Task: estimate the HSE06 + spin-orbit coupling result for holes in CuAuS4 in P2/c.
Answer: Seebeck coefficient at 300 K (doping 1e+18 per cm³) 474 μV/K, Seebeck coefficient at 300 K (doping 1e+19 per cm³) 282 μV/K, Seebeck coefficient at 300 K (doping 1e+20 per cm³) 125 μV/K and Seebeck coefficient at 300 K (doping 1e+21 per cm³) 41 μV/K

Task: estimate the r2SCAN + spin-orbit coupling result for p-type carriers in C6H6AgClN4O4 in P-1, No. 2.
Answer: Seebeck coefficient at 300 K (doping 1e+18 per cm³) 710 μV/K, Seebeck coefficient at 300 K (doping 1e+19 per cm³) 512 μV/K, Seebeck coefficient at 300 K (doping 1e+20 per cm³) 314 μV/K and Seebeck coefficient at 300 K (doping 1e+21 per cm³) 122 μV/K

Task: estimate the HSE06 + spin-orbit coupling result for electrons as charge carriers in sodium barium phosphide (NaBaP) in P-62m, No. 189.
Answer: Seebeck coefficient at 300 K (doping 1e+18 per cm³) -373 μV/K, Seebeck coefficient at 300 K (doping 1e+19 per cm³) -188 μV/K and Seebeck coefficient at 300 K (doping 1e+20 per cm³) -65 μV/K

Q: What does HSE06 + spin-orbit coupling give for p-type carriers in Cu2Se2SiTe2Zn in C2, No. 5?
A: The Seebeck coefficient at 300 K (doping 1e+18 per cm³) is 436 μV/K, the Seebeck coefficient at 300 K (doping 1e+19 per cm³) is 253 μV/K, the Seebeck coefficient at 300 K (doping 1e+20 per cm³) is 115 μV/K and the Seebeck coefficient at 300 K (doping 1e+21 per cm³) is 46 μV/K.

Q: What does HSE06 + spin-orbit coupling give for electrons as charge carriers in AuF6Sb in Fm-3m, No. 225?
A: The Seebeck coefficient at 300 K (doping 1e+18 per cm³) is -405 μV/K, the Seebeck coefficient at 300 K (doping 1e+19 per cm³) is -214 μV/K and the Seebeck coefficient at 300 K (doping 1e+20 per cm³) is -69 μV/K.

Task: estimate the r2SCAN + spin-orbit coupling result for electrons as charge carriers in calcium indium fluoride (CaInF5) in C2/c, No. 15.
Answer: Seebeck coefficient at 300 K (doping 1e+18 per cm³) -437 μV/K, Seebeck coefficient at 300 K (doping 1e+19 per cm³) -244 μV/K, Seebeck coefficient at 300 K (doping 1e+20 per cm³) -86 μV/K and Seebeck coefficient at 300 K (doping 1e+21 per cm³) -22 μV/K

Q: What does HSE06 + spin-orbit coupling give for p-type carriers in magnesium tungsten oxide (Mg2WO5) in Cmcm, No. 63?
A: The Seebeck coefficient at 300 K (doping 1e+18 per cm³) is 589 μV/K, the Seebeck coefficient at 300 K (doping 1e+19 per cm³) is 392 μV/K, the Seebeck coefficient at 300 K (doping 1e+20 per cm³) is 205 μV/K and the Seebeck coefficient at 300 K (doping 1e+21 per cm³) is 74 μV/K.

Q: What does r2SCAN + spin-orbit coupling give for p-type carriers in zinc indium aluminum oxide (ZnInAlO4) in Cmcm, No. 63?
A: The Seebeck coefficient at 300 K (doping 1e+18 per cm³) is 616 μV/K, the Seebeck coefficient at 300 K (doping 1e+19 per cm³) is 418 μV/K, the Seebeck coefficient at 300 K (doping 1e+20 per cm³) is 228 μV/K and the Seebeck coefficient at 300 K (doping 1e+21 per cm³) is 89 μV/K.

Task: estimate the HSE06 + spin-orbit coupling result for p-type carriers in zirconium nickel gallium antimonide (Zr2Ni2GaSb) in I-42d, No. 122.
Answer: Seebeck coefficient at 300 K (doping 1e+18 per cm³) 653 μV/K, Seebeck coefficient at 300 K (doping 1e+19 per cm³) 455 μV/K, Seebeck coefficient at 300 K (doping 1e+20 per cm³) 259 μV/K and Seebeck coefficient at 300 K (doping 1e+21 per cm³) 92 μV/K

Task: estimate the r2SCAN + spin-orbit coupling result for holes in BaAl2Si2O8 in P-3 (remark: The holes are so heavy that they may hop rather than move in bands, which the calculation assumes).
Answer: Seebeck coefficient at 300 K (doping 1e+18 per cm³) 802 μV/K, Seebeck coefficient at 300 K (doping 1e+19 per cm³) 604 μV/K, Seebeck coefficient at 300 K (doping 1e+20 per cm³) 406 μV/K and Seebeck coefficient at 300 K (doping 1e+21 per cm³) 211 μV/K

Task: estimate the HSE06 + spin-orbit coupling result for p-type carriers in lanthanum tungsten nitride (La2WN4) in Fddd, No. 70.
Answer: Seebeck coefficient at 300 K (doping 1e+18 per cm³) 621 μV/K, Seebeck coefficient at 300 K (doping 1e+19 per cm³) 424 μV/K, Seebeck coefficient at 300 K (doping 1e+20 per cm³) 237 μV/K and Seebeck coefficient at 300 K (doping 1e+21 per cm³) 102 μV/K

Q: What does r2SCAN + spin-orbit coupling give for holes in CaZnSbF in P4/nmm (remark: The undoped crystal's own electrons and holes change the coefficient by 10 μV/K or more up to 10¹⁹ per cm³ at 600 K and up to 10¹⁹ at 900 K, and the second set's often at heavier doping and lower temperature too. Those values, of which some even have their sign reversed, hang on the gap, and on giving electrons and holes the same relaxation time. r2SCAN usually makes a gap too narrow. HSE06 gives these bands a gap of 0.76 eV)?
A: The Seebeck coefficient at 300 K (doping 1e+18 per cm³) is 476 μV/K, the Seebeck coefficient at 300 K (doping 1e+19 per cm³) is 281 μV/K, the Seebeck coefficient at 300 K (doping 1e+20 per cm³) is 139 μV/K and the Seebeck coefficient at 300 K (doping 1e+21 per cm³) is 58 μV/K.

Task: estimate the HSE06 + spin-orbit coupling result for p-type carriers in AsCa3P in P2_1/c, No. 14.
Answer: Seebeck coefficient at 300 K (doping 1e+18 per cm³) 528 μV/K, Seebeck coefficient at 300 K (doping 1e+19 per cm³) 332 μV/K, Seebeck coefficient at 300 K (doping 1e+20 per cm³) 150 μV/K and Seebeck coefficient at 300 K (doping 1e+21 per cm³) 61 μV/K

Q: What does HSE06 + spin-orbit coupling give for electrons in Ba2Si5N8 in Pmn21?
A: The Seebeck coefficient at 300 K (doping 1e+18 per cm³) is -587 μV/K, the Seebeck coefficient at 300 K (doping 1e+19 per cm³) is -389 μV/K, the Seebeck coefficient at 300 K (doping 1e+20 per cm³) is -194 μV/K and the Seebeck coefficient at 300 K (doping 1e+21 per cm³) is -47 μV/K.

Q: What does r2SCAN + spin-orbit coupling give for electrons as charge carriers in strontium orthogermanate in Fddd, No. 70?
A: The Seebeck coefficient at 300 K (doping 1e+18 per cm³) is -379 μV/K, the Seebeck coefficient at 300 K (doping 1e+19 per cm³) is -191 μV/K and the Seebeck coefficient at 300 K (doping 1e+20 per cm³) is -57 μV/K.

Q: What does HSE06 + spin-orbit coupling give for holes in Sc4O4Se3 in Amm2?
A: The Seebeck coefficient at 300 K (doping 1e+18 per cm³) is 555 μV/K, the Seebeck coefficient at 300 K (doping 1e+19 per cm³) is 357 μV/K and the Seebeck coefficient at 300 K (doping 1e+20 per cm³) is 161 μV/K.